Simulation summary

crystal & symmetry & method & remark & result \\
\hline
PbBaAsI & Pmm2 & rev-vdW-DF2 & - & unit cell volume (4 atoms) 204.5 Å³ \\
Pd$_{14}$MnLiS$_{16}$ & C2 & r²SCAN & - & unit cell volume (64 atoms) 1125 Å³ \\
Hf3SiB4 & Pmmm & r²SCAN & - & unit cell volume 92.80 Å³; number of formula units Z 1 \\
RhSrBaO$_{4}$ & I4mm & PBE & - & unit cell volume (14 atoms) 208.8 Å³ \\
Ir$_{3}$Cr & P2/m & HSE06 & not the ground state & unit cell volume (Z = 1) 55.65 Å³; volume per atom 13.91 Å³ \\
BaPbHf2O6 & Cm & r²SCAN & doubtful & unit cell volume (Z = 2) 289.2 Å³ \\
Ni$_{3}$CoTa$_{4}$Si$_{4}$ & Pmm2 & HSE06 & - & unit cell volume 178.6 Å³; number of formula units Z 1; volume per atom 14.88 Å³ \\
BiSbO$_{3}$ & R$\bar{3}$ & PBEsol & - & unit cell volume (hexagonal axes, 30 atoms) 463.9 Å³ \\
Bi$_{5}$MnNd$_{3}$ & P6$_{3}$/mcm & PBE & - & unit cell volume (18 atoms) 528.1 Å³ \\
AlPt$_{2}$Mo & P4/mmm & r²SCAN & - & unit cell volume 58.88 Å³; number of atoms in the cell 4 \\
Co$_{6}$Fe$_{6}$NiMn & Amm2 & MEAM (force field) & - & unit cell volume (Z = 2) 320.1 Å³ \\
LaBaAsO & P2$_{1}$/c & HSE06+D3 & - & unit cell volume 406.2 Å³; number of atoms in the cell 16 \\